DFT results

Formula	Symmetry	Theory	Calculated band gap [eV]
HgZnSSe	R3m	DFT-HSE06	1.2